DFT results

B2 MnPd [Pm-3m]; r²SCAN (remark: not the ground state); net magnetisation 4.57 μB per formula unit
Li2FePd3 [P4/mmm]; r²SCAN; total spin moment 3.89 μB per formula unit
CrNi5 [Cmmm]; HISS; total magnetic moment per formula unit 9.14 μB
AuUI6 [C2/m]; r2SCAN+rVV10; total magnetic moment per formula unit 1.00 μB